Simulation summary

According to MACE-MPA-0 (machine-learned potential), Ti2NbN3 in Immm has a volume of the unit cell of 119.7 Å³ and a number of formula units Z of 2.
According to PET-OMat-S (machine-learned potential), Eu₂CrMnBi₄ in Imm2 has a conventional cell volume (16 atoms) of 463.6 Å³.
According to HSE06, NiPbH₆ in R3̄m has a unit-cell volume (hexagonal axes) of 219.0 Å³ and a number of atoms in the cell of 24.
According to PBEsol, Nb₂Mo₂CN₃ in P2/m has a volume of the conventional unit cell (Z = 1) of 81.32 Å³.
At the r²SCAN level, La12Co6Tl in Im-3 shows a conventional cell volume of 1061 Å³, a number of formula units Z of 2 and a volume per atom of 27.91 Å³.
At the HSE06 level, MgSc₂Ru in P4/mmm shows a unit cell volume (Z = 1) of 81.33 Å³ and a volume per atom of 20.33 Å³.
According to PET-OMat-S (machine-learned potential), LaZn₂HgSi in I4mm has a cell volume V (10 atoms) of 207.5 Å³ and a volume per atom of 20.75 Å³.
At the PBE level, NiAgRu2 in P4mm shows a unit cell volume (4 atoms) of 56.46 Å³.
At the HISS level, MgRhSb in F4̄3m shows a unit cell volume of 234.3 Å³ and a number of atoms in the cell of 12.
At the LDA level, Pb₃Sn₂S₄Se in R3m shows a unit cell volume (hexagonal axes) of 731.0 Å³ and a number of formula units Z of 3.
According to r²SCAN+rVV10, NaAlTe2 in I-42d has a unit cell volume of 527.2 Å³, a number of formula units Z of 4 and a volume per atom of 32.95 Å³.
At the r²SCAN+D3(BJ)-ATM level, MgTiPt₂ in P4/mmm shows a volume of the unit cell (Z = 1) of 61.28 Å³.
According to r²SCAN, Zr₂CN in R3̄m has a unit cell volume (hexagonal axes, 12 atoms) of 150.8 Å³ and a volume per atom of 12.57 Å³.
At the mBEEF level, Ta3Os in Pm-3n shows a cell volume of 131.1 Å³ and a number of formula units Z of 2.
According to LDA, V₆PtZn in Pm3̄ has a volume of the conventional unit cell (8 atoms) of 102.8 Å³.
At the PBEsol level, HfScAuGa in F4̄3m shows a volume of the conventional unit cell (16 atoms) of 297.6 Å³ and a volume per atom of 18.60 Å³.
According to HSE06, KRbNa2ZrTe4 in P2 has a unit cell volume (9 atoms) of 397.7 Å³.
According to PBE, sodium cobalt(II) phosphate in P2₁ has a unit-cell volume (Z = 2) of 202.7 Å³.
At the PET-OMat-S (machine-learned potential) level, Ni2AlBi in Pmn21 shows a unit-cell volume (Z = 2) of 127.5 Å³.
According to r²SCAN+U, CaLaCr₂O₆ in Pmn2₁ has a conventional cell volume (20 atoms) of 223.0 Å³.
According to PET-OMAD-S (machine-learned potential), NbPtPb in P6̄2m has a unit cell volume of 168.1 Å³ and a number of atoms in the cell of 9.
At the revTPSS level, YGaF₆ in Fm3̄m shows a conventional cell volume (32 atoms) of 541.7 Å³.
At the PBEsol level, Sr5Mo5Si6 in Cm shows a cell volume V of 741.3 Å³, a number of formula units Z of 2 and a volume per atom of 23.16 Å³.
According to PET-OMat-S (machine-learned potential), Ca₆Bi₂O in Fm3̄m has a volume of the conventional unit cell of 1008 Å³ and a number of atoms in the cell of 36.